Computed values

iridium trioxide [No. 182] by HSE06 -> volume of the unit cell 82.56 Å³, number of atoms in the cell 8
Hf3Pb2B4 [No. 187] by r²SCAN -> volume of the unit cell (Z = 1) 138.7 Å³
Ag2VO4 [No. 2] by r²SCAN -> volume of the unit cell 192.5 Å³, number of atoms in the cell 14
RuAu3P3 [No. 6] by r2SCAN+rVV10 -> volume of the unit cell 457.8 Å³, number of formula units Z 4